Calculated properties

cubic HfRh3 (Pm-3m) was studied in PBEsol, where its lowest optical phonon at the zone centre (negative if imaginary) equals 135.4 cm⁻¹.
rutile SnO2 (P42/mnm) (at 4 GPa) was studied in LDA, where its electron effective mass equals 0.19 electron masses. In the lab, SnO2 (P42/mnm) at ambient pressure shows an electron mass of 0.3 m_e (density-of-states).
tetragonal TiSiC2 (P-4m2) (-2% biaxial strain in the (110) plane) was studied in BLYP, where its volume equals 12.0 Å³ per atom.
Within PBEsol, orthorhombic ScGaN2 (Pmmn) is found to have a mean electronic relative permittivity of 9.329 and a long-wavelength refractive index (mean over directions) of 3.054.
Within r²SCAN, orthorhombic LuCu3ZnS4 (Pmc2_1) is found to have a density of 5.83 g/cm³, an energy above competing phases of 52 meV/atom and a cohesive energy of 4.19 eV/atom.
Within SCAN, beta-Si3N4 (P63/m) (+1.5% biaxial strain in the (11-20) plane) is found to have a hole mass (harmonic mean over directions) of 1.002 m_e.
TiCu4Ag (F-43m) was studied in PBEsol with the coupling to phonons, where its Sommerfeld coefficient γ equals 22.74 mJ/(mol K²).
Within PET-OMat-S (machine-learned potential), tetragonal LaCo2B2 (I4/mmm) is found to have a volume of 13.2 Å³ per atom.
hexagonal Hg4I (P6/mmm) was studied in r2SCAN+rVV10, where its share of sunlight that a flat surface absorbs equals 53 %, its plasmonic quality −ε1/ε2 at 633 nm equals 0.00, its reflectance at 633 nm equals 48 %, its transmittance of daylight through a film 10 nm thick equals 47 %, its contrast of the reflectance between polarisations at 633 nm equals 42 points and its ratio of the second-greatest to the greatest of the three principal plasma energies equals 0.19.
Within PBEsol, a Ge dopant on a P site (Ge_{P}) in rock-salt SnP (1 in 16) is found to have a density of states within about 0.4 eV of the Fermi level of 0.335 states/eV per atom.
Within r²SCAN, tetragonal ZrVH4 (P4/mmm) is found to have a largest atomic moment of 1.43 μB, a magnetisation of 0.47 T, a size of the spin polarisation at Fermi level of 1 % and a lead of parallel spins over the best other order of 83.2 meV per magnetic atom.
Within r2SCAN+rVV10, rhombohedral SnSb2Te (R3m) is found to have a volume of 31.7 Å³ per atom.
Within PBE, cubic Ti4ON3 (Pm-3m) is found to have a formation energy of -1.87 eV per atom.
Within PBEsol, CuAu-ordered Ga2PAs (+0.75% biaxial strain in the (001) plane) is found to have a strain normal to the (001) plane of -0.677 %.
Within r²SCAN, cubic ZrRu2Zn (Fm-3m) is found to have a least plasma energy over polarisations of 4.70 eV, a share of sunlight that a flat surface absorbs of 38 %, a plasmonic quality −ε1/ε2 at 633 nm of 0.00, a reflectance at 633 nm of 44 % and a share of daylight that a film 10 nm thick passes of 30 %.
Within PBE, monoclinic Y2W3Si4 (P2_1/c) is found to have a magnetic moment of 0.00 μB per atom.
Within r²SCAN, K2PbCr2O8 (R-3m) is found to have a density of 4.40 g/cm³, an energy above competing phases of -15 meV/atom and a cohesive energy of 4.62 eV/atom.
Within GLLB-SC, trigonal InGaN2 (P3m1) (+2.4% biaxial strain in the (0001) plane) is found to have an electron effective mass of 0.09 electron masses.
YPtSb (F-43m) was studied in r²SCAN, where its density equals 9.44 g/cm³, its energy above competing phases equals -173 meV/atom and its cohesive energy equals 5.47 eV/atom.
Within r²SCAN, LiLaSb2 (P4/nmm) is found to have a volume of 27.0 Å³ per atom.
Within r²SCAN, tetragonal Li3Sc3Ni2Sn3 (I-4m2) is found to have a volume of 17.1 Å³ per atom.
D022 TaAl3 (I4/mmm) was studied in WC, where its density of states within about 0.2 eV of the Fermi level equals 0.147 states/eV per atom.
B-doped diamond (C) grown at 1700 °C with a dopant concentration of 10^19.7 cm⁻³ was studied in VASP (PBEsol with hybrid band edges) (remark: an upper limit), where its log10 of the compensating charge per cm³ equals 12.
Within r²SCAN, U3P2S2 (I-4) is found to have a density of 9.42 g/cm³, an energy above competing phases of 32 meV/atom, a cohesive energy of 5.71 eV/atom and a states at Fermi level of 0.67 per eV per atom.